{"compound": "tetragonal Ba2Ca2BiAsO", "space_group": "I4mm", "method": "r2SCAN+rVV10", "hole mass (in the ab plane) [m_e]": 0.20, "hole mass (along c) [m_e]": 2.5}
{"compound": "tetragonal CaCoMnGe2", "space_group": "I-4m2", "system": "+1% biaxial strain parallel to (001)", "method": "LDA", "calculated band gap [eV]": 0.00}
{"compound": "CoFe3N4", "space_group": "Fmm2", "method": "vdW-DF2", "density of states within about 0.4 eV of the Fermi level [states/eV per atom]": 0.610}
{"compound": "monoclinic C5H5AgN2O4", "space_group": "C2/c", "method": "r2SCAN+rVV10", "calculated band gap [eV]": 2.86}
{"compound": "tetragonal ordered SnSb0.5As1.5", "space_group": "I4/mmm", "method": "r2SCAN+rVV10", "spin polarisation of the current, negative for the minority spin [%]": 0.00, "root-mean-square Fermi velocity [10⁵ m/s]": 13.33, "lowest plasma frequency of any direction [eV]": 8.52, "resistivity times mean free path [10⁻¹⁶ Ω m²]": 9.3, "resistivity times mean free path, along the best axis [10⁻¹⁶ Ω m²]": 9.1, "resistivity times mean free path, along the worst axis [10⁻¹⁶ Ω m²]": 9.6}
{"compound": "rhombohedral Y2MgNi9", "space_group": "R3m", "method": "r²SCAN", "elastic constant (C11) [GPa]": 238, "elastic constant (C12) [GPa]": 113, "elastic constant (C13) [GPa]": 90.7, "elastic constant (C33) [GPa]": 259, "elastic constant (C44) [GPa]": 63.7, "elastic constant (C14) [GPa]": 13.1}
{"compound": "monoclinic Sr2CrRuO6", "space_group": "C2/m", "method": "r²SCAN", "Curie temperature [K]": 541, "mean field temperature [K]": 763, "Curie Weiss temperature [K]": -823, "magnon bandwidth [meV]": 154}
{"compound": "Cs4Fe2S5", "space_group": "P-1", "method": "r²SCAN", "Curie Weiss temperature [K]": -1220}
{"compound": "rhombohedral CoGeF6", "space_group": "R-3", "method": "r2SCAN+U", "gap slope with pressure [meV/GPa]": -3.7, "calculated gap slope with log volume [eV]": 0.12, "calculated least direct gap slope with log volume [eV]": 0.33, "log moment slope with log volume": -0.01, "hydrostatic bulk modulus [GPa]": 31.4}
{"compound": "ScNi2 on ZnO(0001)", "method": "r²SCAN", "interface energy [J/m²]": -2.98}
{"compound": "orthorhombic SrB2O4", "space_group": "Pbcn", "system": "at 300 kelvin", "method": "r²SCAN", "cubic forces at classical thermal displacements percent of harmonic": 13}
{"compound": "monoclinic Al2Cu", "space_group": "C2/c", "method": "rev-vdW-DF2", "density of states within about 0.2 eV of the Fermi level [states/eV per atom]": 0.331}